AMSET without the carriers' screening of phonons (r²SCAN's bands fitted to HSE06's, with spin-orbit coupling) gives TlCuO in No. 119 (temperature: 300, bands: hse06, carriers: holes, doping: 19) a μh (AMSET, 300 K) of 7 cm²/Vs, an AMSET hole mobility along the second-best axis at 300 K of 9 cm²/Vs, a POP share of the total hole scattering rate at 300 K (pure crystal) of 97 %, an inverse hole lifetime due to polar phonons in the impurity-free crystal at 300 K of 137.8 per ps, a hole mobility at p = 10¹⁹ cm⁻³ and 300 K (AMSET) of 6 cm²/Vs and an electrical conductivity σ computed with AMSET for 10¹⁹ cm⁻³ hole doping at 300 K of 10 S/cm.
PET-OMat-S (machine-learned potential) gives BeHg₃S₄ in No. 121 a lowest zone-center optical phonon frequency (negative if imaginary) of 34.78 1/cm.
r²SCAN+rVV10 gives hexagonal niobium nitride (101̄0) deposited on cubic strontium titanate (100) (remark: this method failed a lab check: work of separation) a work of separation W_sep of 0.849 J m-2.
PBEsol gives Cs₂CaS₂ in No. 72 a highest Gamma-point phonon wavenumber of the calculated cell of 309.1 1/cm.
r2SCAN predicts that the 121Sb Mössbauer spectrum of Pd3SnSb2 in P21/m has a ⟨δ⟩ relative to InSb of -0.70 mm/s.
HSE06 gives ZrPdGe in No. 11 a calculated electronic band gap of 0.00 eV.
r²SCAN+rVV10 shifted to the HSE06 gap predicts that Cs₄HTeBr in No. 107 has a lowest photon energy with direct absorption coefficient α_dir ≥ 1 μm⁻¹ of 2.81 eV, a calculated offset of the absorption onset above the band gap of 0.05 eV, a lowest photon energy with direct absorption coefficient α_dir ≥ 10 μm⁻¹ of 3.71 eV, a direct absorption coefficient at 589 nm of 0.00 per μm and an ideal solar cell efficiency η (thickness L = 0.5 μm, direct absorption) of 6.5 %.
r²SCAN+rVV10 predicts that Ag₂Hg₂US₆ in No. 12 has an avg. Bader charge (Ag) of 0.51 e, an avg. Bader charge (Hg) of 0.58 e, an avg. Bader charge (U) of 2.17 e and an avg. Bader charge (S) of -0.72 e.
r²SCAN+rVV10 predicts that NaPbBiS₃ in No. 11 has an energy separation ΔE to the next valence band of 0.42 eV.
r2SCAN predicts that CaAu₂Zn in No. 62 has a partial DOS of Ca 3d states at EF per eV and Ca atom of 0.35, a partial DOS of Au 5d states at EF per eV and Au atom of 0.050 and a partial DOS of Zn 3d states at EF per eV and Zn atom of 0.005.
HSE06 predicts that C4H5BrN2S in Pca21 has a calculated electronic band gap of 3.14 eV.
r²SCAN+rVV10 with HSE06 band edges gives a Hᵢ center in zincblende InP (in the growth that favours it most) (remark: further charges may be stable) a ΔEf(q = -1) with the Fermi energy at the VBM of 3.31 eV.
r2SCAN gives a Va_Fe (q = 0) center (site 1 of 3) in ScHf₂Fe₉ in No. 166 (36-atom cell) a DOS near EF (about ±0.4 eV) of 0.598 states/eV per atom, a spin polarization near EF of -35.42 %, a net spin magnetisation per cell of 52.83 μB and a highest spin magnetic moment among all atomic sites of 2.752 μB.
PET-MAD-S 1.6 (machine-learned potential) predicts that RbMgNaTe₂ in No. 119 has a lowest zone-center optical phonon frequency (negative if imaginary) of 42.31 1/cm.
r²SCAN+rVV10 predicts that P42/mnm TaO2(100) on Aea2 Si2CN4(100) has a d_min (film–substrate) of 1.67 Å and an interface dipole of -0.49 eV.
r²SCAN+rVV10 with HSE06 band edges gives a Seᵢ center in ordered Mg₀.₈Zn₀.₂Se in No. 160 (remark: further charges may be stable) a ZPL (e⁻ capture at q = +2) of 2.68 eV, a reorganisation energy λ for electron capture by a centre of charge +2 of 1.22 eV, an average phonon energy for electron capture in charge state +2 of 19 meV, a classical NMP barrier (e⁻ capture, initial charge state +2) of 0.44 eV, an emission peak energy for radiative electron capture in charge state +2 of 1.46 eV and a luminescence band width at 300 K for capture of an electron by the defect with charge +2 of 0.61 eV.
r2SCAN predicts that Sr₂Cu₆P₅ in No. 139 has a shear modulus of 56.5 GPa, a modulus of elasticity in tension of 142 GPa, a Poisson's ratio ν of 0.26, a density of 5.75 g cm⁻³, a bulk modulus of 99.1 GPa and a universal anisotropic index of 0.20.
HSE06 gives InGa2P2Sb in Cm a calculated electronic band gap of 0.74 eV.
r2SCAN gives a (221) slab of FeAl₆ in No. 63 (no spin) a γ_surf of 1.30 J m-2.
r²SCAN+rVV10 gives ScZr₂N₃I₂ in No. 160 a shear modulus of 29 GPa and a modulus of elasticity in tension of 76 GPa.
r2SCAN gives CaAu₂AlSi in No. 119 a real part of the relative permittivity at 633 nm of -6.3 and an imaginary dielectric function ε2(633 nm) of 20.
r2SCAN gives NaClF in I4/mmm (+1.6% biaxial strain in the (110) plane) a mean atomic volume of 17.3 Å3/atom.
PBEsol gives YCdZn2P3 in Cmc21 a mean atomic volume of 19.9 Å3/atom.
r²SCAN+U predicts that ZrWO₄ in No. 141 has a density of 8.87 g cm⁻³ and an energy relative to competing phases of 42 meV per atom.